Simulation summary

| compound | space group | case | method | remark | result |
|---|---|---|---|---|---|
| TmIr3B2 | P6/mmm | hole-type charge carriers | r2SCAN + spin-orbit coupling | The undoped crystal's own electrons and holes change the coefficient by 10 μV/K or more up to 10²¹ per cm³ at 300 K, up to 10²¹ at 600 K and up to 10²¹ at 900 K, and the second set's often at heavier doping and lower temperature too. Those values, of which some even have their sign reversed, hang on the overlap, and on giving electrons and holes the same relaxation time. r2SCAN can close a real gap. In the DFT code and without spin-orbit coupling, HSE06 gives these bands no gap | S at carrier concentration 1e+18 cm⁻³ and T = 900 K -29 uV/K; S at carrier concentration 1e+19 cm⁻³ and T = 900 K -29 uV/K; S at carrier concentration 1e+20 cm⁻³ and T = 900 K -29 uV/K; S at carrier concentration 1e+21 cm⁻³ and T = 900 K -29 uV/K |
| WO3 | P2_12_12_1 | hole-type charge carriers | r2SCAN + spin-orbit coupling | - | S at carrier concentration 1e+18 cm⁻³ and T = 900 K 851 uV/K; S at carrier concentration 1e+19 cm⁻³ and T = 900 K 653 uV/K; S at carrier concentration 1e+20 cm⁻³ and T = 900 K 455 uV/K; S at carrier concentration 1e+21 cm⁻³ and T = 900 K 260 uV/K |
| BaSr2ZrO5 | Immm | hole-type charge carriers | r2SCAN + spin-orbit coupling | - | S at carrier concentration 1e+18 cm⁻³ and T = 900 K 853 uV/K; S at carrier concentration 1e+19 cm⁻³ and T = 900 K 654 uV/K; S at carrier concentration 1e+20 cm⁻³ and T = 900 K 456 uV/K; S at carrier concentration 1e+21 cm⁻³ and T = 900 K 257 uV/K |
| Ba2As6O11 | P1 | hole-type charge carriers | r2SCAN + spin-orbit coupling | The holes are so heavy that they may hop rather than move in bands, which the calculation assumes | S at carrier concentration 1e+18 cm⁻³ and T = 900 K 762 uV/K; S at carrier concentration 1e+19 cm⁻³ and T = 900 K 564 uV/K; S at carrier concentration 1e+20 cm⁻³ and T = 900 K 365 uV/K; S at carrier concentration 1e+21 cm⁻³ and T = 900 K 166 uV/K |
| CaGa4O7 | C2/c | electrons | r2SCAN + spin-orbit coupling | - | S at carrier concentration 1e+18 cm⁻³ and T = 900 K -510 uV/K; S at carrier concentration 1e+19 cm⁻³ and T = 900 K -314 uV/K; S at carrier concentration 1e+20 cm⁻³ and T = 900 K -138 uV/K |
| BaNb2O6 | Pbam | hole-type charge carriers | r2SCAN + spin-orbit coupling | - | S at carrier concentration 1e+18 cm⁻³ and T = 900 K 808 uV/K; S at carrier concentration 1e+19 cm⁻³ and T = 900 K 610 uV/K; S at carrier concentration 1e+20 cm⁻³ and T = 900 K 412 uV/K; S at carrier concentration 1e+21 cm⁻³ and T = 900 K 218 uV/K |
| Bi2Sb2Te3Se3 | R3m | hole-type charge carriers | r2SCAN + spin-orbit coupling | The undoped crystal's own electrons and holes change the coefficient by 10 μV/K or more up to 10¹⁹ per cm³ at 300 K, up to 10²⁰ at 600 K and up to 10²⁰ at 900 K, and the second set's often at heavier doping and lower temperature too. Those values hang on the gap, and on giving electrons and holes the same relaxation time. r2SCAN usually makes a gap too narrow. HSE06 gives these bands a gap of 0.06 eV | S at carrier concentration 1e+20 cm⁻³ and T = 900 K 164 uV/K; S at carrier concentration 1e+21 cm⁻³ and T = 900 K 106 uV/K |
| CdZnSeS | R3m | hole-type charge carriers | r2SCAN + spin-orbit coupling | The undoped crystal's own electrons and holes change the coefficient by 10 μV/K or more up to 10¹⁸ per cm³ at 900 K, and the second set's often at heavier doping and lower temperature too. Those values hang on the gap, and on giving electrons and holes the same relaxation time. r2SCAN usually makes a gap too narrow. HSE06 gives these bands a gap of 1.49 eV | S at carrier concentration 1e+18 cm⁻³ and T = 900 K 629 uV/K; S at carrier concentration 1e+19 cm⁻³ and T = 900 K 457 uV/K; S at carrier concentration 1e+20 cm⁻³ and T = 900 K 270 uV/K; S at carrier concentration 1e+21 cm⁻³ and T = 900 K 122 uV/K |
| SrHf(AsO4)2 | C2/m | hole-type charge carriers | r2SCAN + spin-orbit coupling | - | S at carrier concentration 1e+18 cm⁻³ and T = 900 K 826 uV/K; S at carrier concentration 1e+19 cm⁻³ and T = 900 K 627 uV/K; S at carrier concentration 1e+20 cm⁻³ and T = 900 K 429 uV/K; S at carrier concentration 1e+21 cm⁻³ and T = 900 K 229 uV/K |
| CuZn2GaTe4 | I-42m | hole-type charge carriers | HSE06 + spin-orbit coupling | - | S at carrier concentration 1e+18 cm⁻³ and T = 900 K 599 uV/K; S at carrier concentration 1e+19 cm⁻³ and T = 900 K 402 uV/K; S at carrier concentration 1e+20 cm⁻³ and T = 900 K 215 uV/K; S at carrier concentration 1e+21 cm⁻³ and T = 900 K 83 uV/K |
| Ag2CdSnTe2Se2 | Fmm2 | electron transport | r2SCAN + spin-orbit coupling | The undoped crystal's own electrons and holes change the coefficient by 10 μV/K or more up to 10¹⁸ per cm³ at 300 K, up to 10¹⁹ at 600 K and up to 10¹⁹ at 900 K, and the second set's often at heavier doping and lower temperature too. Those values hang on the gap, and on giving electrons and holes the same relaxation time. r2SCAN usually makes a gap too narrow. HSE06 gives these bands a gap of 0.35 eV | S at carrier concentration 1e+18 cm⁻³ and T = 900 K -41 uV/K; S at carrier concentration 1e+19 cm⁻³ and T = 900 K -73 uV/K; S at carrier concentration 1e+20 cm⁻³ and T = 900 K -119 uV/K |
| AgMg2AlTe4 | I-42m | electron transport | r2SCAN + spin-orbit coupling | - | S at carrier concentration 1e+18 cm⁻³ and T = 900 K -484 uV/K; S at carrier concentration 1e+19 cm⁻³ and T = 900 K -300 uV/K; S at carrier concentration 1e+20 cm⁻³ and T = 900 K -188 uV/K; S at carrier concentration 1e+21 cm⁻³ and T = 900 K -118 uV/K |
| Heusler YPd2Sb | - | electron transport | r2SCAN + spin-orbit coupling | The undoped crystal's own electrons and holes change the coefficient by 10 μV/K or more up to 10²¹ per cm³ at 300 K, up to 10²¹ at 600 K and up to 10²¹ at 900 K, and the second set's often at heavier doping and lower temperature too. Those values hang on the overlap, and on giving electrons and holes the same relaxation time. HSE06 gives these bands no gap | S at carrier concentration 1e+18 cm⁻³ and T = 900 K -15 uV/K; S at carrier concentration 1e+19 cm⁻³ and T = 900 K -15 uV/K; S at carrier concentration 1e+20 cm⁻³ and T = 900 K -15 uV/K; S at carrier concentration 1e+21 cm⁻³ and T = 900 K -14 uV/K |
| CsSi(P2O7)F | P2_1 | electron transport | HSE06 + spin-orbit coupling | - | S at carrier concentration 1e+18 cm⁻³ and T = 900 K -554 uV/K; S at carrier concentration 1e+19 cm⁻³ and T = 900 K -356 uV/K; S at carrier concentration 1e+20 cm⁻³ and T = 900 K -171 uV/K |
| CsSmS2 | R-3m | electrons | HSE06 hybrid DFT | - | S at carrier concentration 1e+18 cm⁻³ and T = 900 K -658 uV/K; S at carrier concentration 1e+19 cm⁻³ and T = 900 K -460 uV/K; S at carrier concentration 1e+20 cm⁻³ and T = 900 K -266 uV/K; S at carrier concentration 1e+21 cm⁻³ and T = 900 K -101 uV/K |
| HgAsP | R3m | electron transport | r2SCAN + spin-orbit coupling | The undoped crystal's own electrons and holes change the coefficient by 10 μV/K or more up to 10¹⁸ per cm³ at 600 K and up to 10¹⁹ at 900 K, and the second set's often at heavier doping and lower temperature too. Those values hang on the gap, and on giving electrons and holes the same relaxation time. r2SCAN usually makes a gap too narrow. HSE06 gives these bands a gap of 0.70 eV | S at carrier concentration 1e+18 cm⁻³ and T = 900 K -156 uV/K; S at carrier concentration 1e+19 cm⁻³ and T = 900 K -327 uV/K; S at carrier concentration 1e+20 cm⁻³ and T = 900 K -256 uV/K; S at carrier concentration 1e+21 cm⁻³ and T = 900 K -104 uV/K |